Calculated properties

Within r2SCAN meta-GGA, SrCa3Ge2 (Pmc21) (at 600 K) is found to have a lattice thermal conductivity κL in the a direction of 0.78 W/(m·K), a lattice thermal conductivity along the b axis of 0.75 W/(m·K) and a lattice thermal conductivity along the c axis of 0.76 W/(m·K).
Within r²SCAN+U, NiAlCrO4 (P4122) (at 600 K) is found to have a phononic part of the thermal conductivity of 18 W/(m·K), a lattice thermal conductivity κl in the absence of isotopic disorder of 18 W/(m·K), a lattice thermal conductivity at a grain size of 100 nm of 9.5 W/(m·K), a lattice contribution to the thermal diffusivity of 4.7 mm²/s, a volumetric specific heat at constant volume of 3.85 MJ/(m³ K) and a heat-capacity-weighted relative anharmonic linewidth (% of phonon frequency) of 1.3.
Within r2SCAN meta-GGA, SrSnSiO5 (C2/c) (at 600 K) is found to have a lattice thermal conductivity κL in the a direction of 1.6 W/(m·K), a lattice thermal conductivity along the b axis of 1.6 W/(m·K) and a lattice thermal conductivity along the c axis of 1.5 W/(m·K).
K2Zn2Be2Si3O11 (Imma) (at 600 K) was studied in r2SCAN meta-GGA, where its phononic part of the thermal conductivity equals 1.7 W/(m·K), its lattice thermal conductivity κl in the absence of isotopic disorder equals 1.7 W/(m·K), its lattice thermal conductivity at a grain size of 100 nm equals 1.6 W/(m·K), its lattice contribution to the thermal diffusivity equals 0.58 mm²/s, its volumetric specific heat at constant volume equals 2.98 MJ/(m³ K) and its heat-capacity-weighted relative anharmonic linewidth (% of phonon frequency) equals 5.9.